DFT results

CaScCu2Ge2 (space group P-3m1) | DFT (r2SCAN) | cell volume 109.1 Å³ | number of atoms in the cell 6